Computed values

| Compound | Space group | Functional | Result |
|---|---|---|---|
| Cu<sub>4</sub>Hf<sub>3</sub>Si<sub>4</sub> | Immm, orthorhombic | DFT-r2SCAN | cell volume V 319.2 Å³; number of atoms in the cell 22 |
| rock-salt zinc monoxide | - | DFT-r2SCAN | cell volume V 77.72 Å³; number of formula units Z 4 |